We ran r2SCAN on monoclinic BaO$_{11}$Sb$_{2}$Ta$_{2}$ in Cm and found that its effective mass of electrons is 0.57 m_0.

When Y2Sc5N7 in C2/m is calculated with HISS+SOC (remark: doubtful), the effective mass of electrons is 0.28 m_0.

We ran r2SCAN+U on hexagonal BaMnO$_{9}$Si$_{3}$ in P$\bar{6}$c2 and found that its effective mass of electrons is 48.00 m_0.

We ran r2SCAN+rVV10 on monoclinic C$_{10}$H$_{13}$ClO$_{2}$ in P2$_{1}$ and found that its effective mass of electrons is 6.50 m_0.

When monoclinic Ba$_{2}$O$_{6}$PaTl in C2/m is calculated with r2SCAN, the effective mass of electrons is 3.50 m_0.

We ran MGGAC on defect zinc-blende P$_{4}$Si$_{3}$ and found that its effective mass of electrons is 0.41 m_0.

When LiLaNCl in R3m is calculated with HSE06, the effective mass of electrons is 0.43 m_0.

We ran r2SCAN+U on monoclinic CaClFeO$_{2}$ in C2/m and found that its effective mass of electrons is 40.00 m_0.